Computed values

Ga6HfMg (P4/mmm, #123) by AM05 → D(E) averaged from about 0.2 eV below to about 0.2 eV above E_F 0.348 states/eV per atom